DFT results

## K-Au-Bi compound K3Au3Bi2 (Pmmn, no. 59)
r2SCAN+rVV10 results
total spin moment per formula unit: 0.00 μB

## Rb3KAs2O5 (Cm, no. 8)
r²SCAN results
net magnetic moment: 0.00 μB/formula unit

## LiCrO2 (C2/m)
rSCAN results
magnetic moment: 0.00 μB/formula unit

## holmium cobalt antimonide HoCoSb (F-43m, no. 216)
r²SCAN results
remark: 4f moments left out
magnetic moment: 0.00 μB per formula unit

## radium strontium zirconium oxide RaSr3Zr4O12 (I4mm, no. 107)
r2SCAN+rVV10 results
total spin moment: 0.00 μB/formula unit

## Tb32AgPo31 (Pm-3m)
r2SCAN+rVV10 results
remark: 4f moments left out
net moment: 0.00 μB per formula unit

## Na2MgPuTe4 (P2/m)
r2SCAN+rVV10 results
magnetic moment: 0.00 μB per formula unit

## indium tin telluride In2SnTe4 (C2/c, no. 15)
r2SCAN+rVV10 results
total spin moment: 0.00 μB per formula unit

## Mn-Ag compound MnAg2 (C2/m, no. 12)
PBEsol results
total spin moment: 0.00 μB/formula unit

## Cs-Pt-In compound CsPt2In3 (P-3m1, no. 164)
r2SCAN+rVV10 results
total magnetic moment: 0.00 μB per formula unit

## NbSbO (P4/nmm, no. 129)
r²SCAN results
net magnetic moment per formula unit: 1.14 μB

## Ag6SnF12 (R-3)
r²SCAN results
magnetic moment: 2.00 μB per formula unit

## potassium copper manganese fluoride K2CuMnF6 (P4/m, no. 83)
r2SCAN+U results
remark: the magnetic order is undecided
net magnetic moment: 4.0 μB/formula unit

## MnPdNi3 (Cm)
r²SCAN results
remark: another spin order may be lower
magnetic moment: 5.89 μB per formula unit

## MoTeS4 (P2/m, no. 10)
LDA results
total spin moment: 0.42 μB/formula unit

## rhodium gallium silicide Rh6Ga3Si (Pmn2_1, no. 31)
r²SCAN results
magnetic moment: 0.00 μB/formula unit

## Nb-Sn compound Nb5Sn (Cmmm, no. 65)
r²SCAN results
net moment per formula unit: 0.00 μB

## RbVAs2O8 (R-3, no. 148)
r²SCAN results
total spin moment: 0.01 μB per formula unit

## hafnium silicide HfSi (Cmcm, no. 63)
r²SCAN results
magnetic moment: 0.00 μB/formula unit

## Al6C3N2 (C2/m)
r²SCAN results
net moment per formula unit: 0.00 μB

## lead phosphide PbP (Fm-3m, no. 225)
r²SCAN results
total magnetic moment: 0.00 μB per formula unit

## C5H10N2S2 (C2/c, no. 15)
r2SCAN+D4 results
net moment: 0.00 μB per formula unit

## terbium iridium boride TbIr2B2 (Fddd, no. 70)
HSE06 results
remark: other calculations of this phase find no net moment
magnetic moment: 6.25 μB per formula unit

## Li-Pd-Sn compound Li2PdSn (F-43m, no. 216)
r2SCAN+rVV10 results
magnetic moment: 0.00 μB per formula unit

## erbium zirconium oxide Er2Zr2O7 (C2/m, no. 12)
HSE06 results
remark: another spin order may be lower
total spin moment: 6.00 μB/formula unit

## cesium cobalt fluoride CsCoF3 (P6_3/mmc, no. 194)
LDA results
magnetic moment per formula unit: 3.0 μB

## RaBa2Lu2UO9 (P-3m1)
r²SCAN results
total spin moment: 0.00 μB per formula unit

## Ba3MnFeO5(OH)2 (P1, no. 1)
r2SCAN+rVV10 results
total magnetic moment per formula unit: 0.00 μB

## technetium arsenide TcAs4 (Cc, no. 9)
HSE06 results
total spin moment: 0.00 μB/formula unit

## wurtzite MgS (P63mc)
HSEsol results
total magnetic moment: 0.00 μB per formula unit

## cerium boride CeB12 (Fm-3m, no. 225)
r²SCAN results
magnetic moment: 0.00 μB/formula unit

## Bi2Sb3P3 (P4/mmm, no. 123)
r2SCAN+rVV10 results
net moment: 0.00 μB per formula unit